Simulation summary

r²SCAN+U predicts that rubinite (Ca3Ti2Si3O12) has a distance to the next valence band of its spin of 0.00 eV.
r²SCAN+U gives trigonal CsCdUI6 in No. 149 a distance to the next valence band of its spin of 0.00 eV and a distance to the valence top of the other spin of 1.47 eV.
r2SCAN gives tetragonal Gd2Hf2O5S2 in No. 139 a distance to the next valence band of its spin of 0.00 eV.
r²SCAN+rVV10 gives monoclinic CuF2·2H2O in No. 12 a distance to the next valence band of its spin of 0.33 eV.
r²SCAN+rVV10 predicts that tetragonal NaMnBi in No. 129 has a distance to the next valence band of its spin of 0.00 eV.
r²SCAN+U predicts that eskolaite (chromic oxide) has a distance to the next valence band of its spin of 0.00 eV.
r²SCAN+U predicts that trigonal Ba3Fe2RhO9 in No. 164 has a distance to the next valence band of its spin of 0.00 eV.
r²SCAN+U predicts that PbFeF5 in C2/c has a distance to the next valence band of its spin of 0.64 eV.
r2SCAN predicts that triclinic Li7OsO6 in No. 1 has a distance to the next valence band of its spin of 0.03 eV.
r2SCAN gives monoclinic Ag2PdF8 in No. 12 a distance to the next valence band of its spin of 0.00 eV.
r²SCAN+rVV10 gives La7CoBr12 in R-3 a distance to the next valence band of its spin of 0.21 eV.
r²SCAN+U predicts that triclinic Li3CoO3 in No. 2 has a distance to the next valence band of its spin of 0.29 eV.